DFT results

[GGA-PBEsol] TaWN2 (space group P3m1, no. 156): volume of the conventional unit cell (Z = 1) = 48.88 Å³
[r²SCAN] ZnY4Se3 (space group Pm-3m, no. 221): volume of the conventional unit cell = 194.1 Å³, number of atoms in the cell = 8
[r2SCAN+rVV10] Sn3Bi2Te6 (space group R-3m, no. 166): volume of the conventional unit cell (hexagonal axes, 33 atoms) = 1101 Å³
[GGA-PBEsol] SnSiGe2 (space group P3m1, no. 156): volume of the conventional unit cell (4 atoms) = 99.10 Å³